tetragonal AgCuSb2S4 (I-42m, tetragonal); PBEsol; unit cell volume (Z = 2) 334.5 Å³
Ga2Al3Sb5 (Cm); PBE; cell volume 603.2 Å³; number of formula units Z 2; volume per atom 30.16 Å³
orthorhombic Ta2MoMn (Pmma, orthorhombic); r2SCAN; conventional cell volume 123.4 Å³; number of atoms in the cell 8
BePb4SSe4 (I4/m); r2SCAN; cell volume V (Z = 2) 525.4 Å³
tetragonal Ba6MgHg (I4/mmm, tetragonal); HSE06; cell volume 859.7 Å³; number of formula units Z 2
Be3Mn4Si3O12S (P-43n); PET-OMat-S (machine-learned potential) (remark: not the ground state); volume of the conventional unit cell 590.6 Å³; number of formula units Z 2
orthorhombic PbRuO3Se (Amm2, orthorhombic); PBEsol; volume of the conventional unit cell (12 atoms) 187.1 Å³; volume per atom 15.60 Å³
orthorhombic ThSe (Cmcm, orthorhombic); r2SCAN; unit cell volume (Z = 4) 202.7 Å³
monoclinic CN2S2Cl (P21/c, monoclinic); r²SCAN+D4; unit cell volume (24 atoms) 442.8 Å³
orthorhombic BaMgSi (Pnma, orthorhombic); rMS-RPBEl; conventional cell volume 340.5 Å³; number of formula units Z 4
In2Al2N3Sb (Cm); HISS+SOC; volume of the unit cell 262.6 Å³; number of atoms in the cell 16
trigonal AlBNAs (P3m1, trigonal); rVV10; cell volume 155.1 Å³; number of atoms in the cell 12
monoclinic CsNa2Cl3·2H2O (C2/c, monoclinic); r2SCAN; cell volume 836.6 Å³; number of atoms in the cell 48
orthorhombic Zr4TiTaN6 (Amm2, orthorhombic); PET-OMat-S (machine-learned potential); cell volume V 275.4 Å³; number of formula units Z 2
trigonal ZnSnCl6 (P3, trigonal); r2SCAN; unit-cell volume 581.6 Å³; number of formula units Z 3
monoclinic Li2PbCeSe4 (P2/m, monoclinic); r2SCAN; cell volume V 198.8 Å³; number of formula units Z 1
monoclinic Rb2Ra2SO2 (C2/m, monoclinic); HSE06; cell volume (14 atoms) 455.1 Å³
tetragonal CuCd2GaSe4 (I-4, tetragonal); HSE06; unit cell volume 405.8 Å³; number of formula units Z 2
tetragonal MgCdSi2Sb4 (I-4, tetragonal); PBEsol; unit cell volume 476.7 Å³; number of formula units Z 2; volume per atom 29.79 Å³
triclinic CsHg4Ga5Se12 (P1, triclinic); r²SCAN+rVV10; unit cell volume 590.9 Å³; number of atoms in the cell 22; volume per atom 26.86 Å³
rhombohedral Pb3SnSe4 (R-3m, rhombohedral); HSE06; cell volume (hexagonal axes) 692.4 Å³; number of atoms in the cell 24
hexagonal Ni3CuSn2 (P6/mmm, hexagonal); N12; unit cell volume 94.28 Å³; number of formula units Z 1
monoclinic Bi4S3Te3 (C2/m, monoclinic); LDA; unit cell volume (20 atoms) 593.7 Å³
hexagonal LuS (P63/mmc, hexagonal); PBEsol; unit cell volume (4 atoms) 76.66 Å³; volume per atom 19.16 Å³